Calculated properties

Crystal, Space group, Functional, Result
orthorhombic Zn10YSr, "Pmmm, #47", DFT-r2SCAN, shear modulus 47.3 GPa; Young modulus 118 GPa; Poisson's ratio (μ) 0.25; volumetric mass density 6.63 g/cm³; modulus of hydrostatic compression 76.6 GPa; universal elastic anisotropy index 0.28
tetragonal CuRhNiTa, "I-4m2, #119", DFT-r2SCAN, Ta 5d electron count per atom (filled states) 4.0; occupied Ta 5d band centre relative to EF -3.14 eV; Ni 3d electron count per atom (filled states) 8.8; occupied Ni 3d band centre relative to EF -2.02 eV; Rh 4d electron count per atom (filled states) 8.3; occupied Rh 4d band centre relative to EF -3.12 eV